Calculated properties

At the the study of a defect (r²SCAN, along one configuration coordinate) level, K on Ba's site in tetragonal BaO2 in I4/mmm shows a width of the defect's emission band at half its height, at 300 K of 0.81 eV and a defect's Huang-Rhys factor of 14.2.

At the PET-OMAD-S+D3(BJ) (machine-learned potential) level, AgYTe2 in P-3m1 (remark: without LO-TO splitting) shows a highest zone-center phonon frequency of 192 cm-1.

According to r²SCAN+rVV10, the rhombohedral LaCuO2 (01-12)/cubic BaSnO3 (100) interface has a work of separation of 1.28 J/m², a shortest distance across of 2.08 Å and an interface dipole of -0.454 eV.

According to r²SCAN+U, NiZnF5 in C2/c has a mean on site force constant (Zn) of 164 N/m, a mean on site force constant (Ni) of 477 N/m and a mean on site force constant (F) of 133 N/m.

According to r²SCAN, AlNi2Mg3 in Fd-3m has an electron phonon coupling lambda of 0.17, a three lowest branches share of lambda of 7 %, a superconducting temperature of 0.00 K, a superconducting temperature anisotropic of 0.00 K, a Sommerfeld coefficient with phonon enhancement of 6.4 mJ/(K² mol of formula units) and a states of both spins at Fermi level of 0.38 per eV per atom.

At the PBEsol level, BiSbSeTe2 in C2 (at 2 GPa) (remark: doubtful: the k-mesh, or the interpolation on it, may be too coarse) shows a longest distance from Te to its first shell of neighbours of 3.063 Å and a change in volume of -7.944 %.

According to r²SCAN+rVV10, the 121Sb Mössbauer parameters of Ca3Sr2Sb3 in P6_3/mcm has an isomer shift against InSb (Sb) of 1.36 mm/s, a quadrupole coupling (Sb) of -2.38 mm/s, a field gradient Vzz (Sb) of 5.42 ×10²¹ V/m² and a field gradient's asymmetry (Sb) of 0.67.

According to r²SCAN+U, Mn3CsO6 in C2 has a volume of 15.6 Å³/atom.

At the r²SCAN with HSE06 band edges level, Nb on Si's site in pseudocubic Si3P4 in P-43m shows an emission width at 300 K (electron capture at charge +1) of 0.36 eV.

At the r²SCAN+rVV10 level, C4H7CdIN2OS2 in P2_1/c shows a nearest neighbours (N–H) of 1.01 Å, a nearest neighbours (C–H) of 1.09 Å, a nearest neighbours (C–N) of 1.17 Å, a nearest neighbours (C–O) of 1.32 Å, a nearest neighbours (C–S) of 1.64 Å and a nearest neighbours (Cd–N) of 2.23 Å.

According to r²SCAN, non-crystalline B–Ge–O (21 at.% B, 15.8 at.% Ge and 63.2 at.% O) (remark: a learned potential made the glass) has a static dielectric constant of 4.542.

According to r²SCAN+rVV10, NpLiCl5 in C2/c has a magnetisation of 0.17 T.

At the HSE06 level, full-Heusler SnZrRu2 shows a calculated least direct gap of 0.54 eV, a calculated band gap with spin-orbit coupling of 0.47 eV and a calculated least direct gap with spin-orbit coupling of 0.51 eV.

According to HSE06, W4Zn3CuO16 in P2 has a calculated band gap with spin-orbit coupling of 3.13 eV.

According to MACE-MPA-0+D3(BJ) (machine-learned potential), scandium oxysulfide in P-3m1 (remark: without LO-TO splitting) has a highest zone-center phonon frequency of 455 cm-1.

According to r²SCAN+rVV10, DyGdH2Br4 in P-6m2 has a distance to the next valence band of its spin of 0.27 eV.

At the r²SCAN+U level, FeK2P2O7 in P-42_1m shows a Curie Weiss temperature of -14 K.

At the r²SCAN level, InAl3Ba2Se4Te4 in Pm shows a hole mass (harmonic mean over directions) of 0.692 m_e, a highest zone-centre vibration of the computed cell of 390.6 cm⁻¹ and an energy of mixing from BaAl2Se2Te2 and BaIn2Se2Te2 in the Cccm structure of 5.970 meV/atom.

According to TPSS, Ag4CaP2 in Cmmm (at a pressure of 2.5 GPa) has a density of states within about 0.2 eV of the Fermi level of 0.251 states/eV per atom.

At the r²SCAN level, SnRhRuMg in F-43m shows a nearest neighbours (Mg–Rh) of 2.72 Å, a nearest neighbours (Mg–Ru) of 2.72 Å and a nearest neighbours (Ru–Sn) of 2.72 Å.

At the LDA level, SnGeSc4Te8 in R3m (remark: doubtful: it includes the strain energy of another functional's geometry) shows a formation energy of -0.81 eV/atom.

According to r²SCAN+rVV10, Tl2GaBr3 in Immm has a mean electron effective mass of 0.33 m_e.

According to r²SCAN+rVV10 with HSE06 band edges, a film of Ir (001) on β-gallia-type Al2O3 (100) has an electron barrier of 3.24 eV.

At the r²SCAN level, WSi2(110)/Si(111) interface with In substituted for Si (0.49×10¹⁴ atoms/cm²) (remark: the contact is strongly strained; an idealized interface; this method failed its lab check) shows a segregation energy (from the interior of Si) of -0.98 eV and a segregation energy (from the interior of WSi2) of -2.37 eV.